DFT results

[r2SCAN] hexagonal Sr7Ge3 (space group P63mc): electrons per atom (filled shells, Ge 4s) = 1.8, band centre from the valence band top (filled shells, Ge 4s) = -7.26 eV, electrons per atom (filled shells, Ge 4p) = 4.4, band centre from the valence band top (filled shells, Ge 4p) = -0.91 eV
[r²SCAN+U+rVV10] monoclinic MnAl2I6Cl2 (space group C2/m): nearest neighbours (Al–Cl) = 2.18 Å, nearest neighbours (Al–I) = 2.49 Å, nearest neighbours (Mn–Cl) = 2.66 Å
[HSEsol] orthorhombic Ta5Pb (space group Cmmm) (remark: without LO-TO splitting): highest zone-center phonon = 196 cm⁻¹
[r2SCAN] tetragonal ScCo2Ge2 (space group I4/mmm): hydrostatic bulk modulus = 120 GPa
[PBEsol] PtTe2 (space group P-3m1), Zn substituting for Pt, 1 in 9: substitution energy = 0.97 eV
[PBEsol] rhombohedral LaPO3 (space group R3m): hole mass (harmonic mean over directions) = 1.352 m_e, elastic constant C11 = 158.7 GPa, elastic constant C12 = 136.4 GPa, elastic constant C13 = 17.49 GPa, elastic constant C33 = 60.80 GPa
[r2SCAN] tetragonal Ca5Pd4Ag (space group P4/mmm): shear modulus = 25.6 GPa, Young's modulus = 66.5 GPa, Poisson ratio = 0.30, density = 5.49 g/cm³, hydrostatic bulk modulus = 55.9 GPa, universal anisotropy index = 0.00
[r2SCAN] triclinic Hf7TiO16 (space group P1): mean phonon frequency (Hf) = 163 cm-1, mean phonon frequency (Ti) = 290 cm-1, mean phonon frequency (O) = 465 cm-1
[r2SCAN] cubic MgNi4Cu (space group F-43m): absorption of a small sphere in water (400 to 700 nm) = 18 μm²/μm³, absorption of a small sphere in water (700 to 1350 nm) = 4.4 μm²/μm³
[r²SCAN+rVV10] rhombohedral Sr2TeSe (space group R3m): bulk modulus = 40 GPa
[PBEsol] rhombohedral MgGa2 (space group R-3m): formation energy = 0.02 eV per atom; vs experiment: MgGa2 (phase not stated): formation enthalpy -27.72 kJ/mol, or -0.09575 eV/atom (derived from measured fusion and liquid mixing enthalpies, fusion and mixing calorimetry)
[PBEsol] tetragonal InBi (space group P4/nmm), +1.5% (100) biaxial strain: density of states within about 0.2 eV of the Fermi level = 0.282 states/eV per atom, mean Fermi velocity = 6.613 10⁵ m/s, energy relative to the unstrained cell = 2.475 meV/atom, mean in-plane stress, positive in tension = 0.822 GPa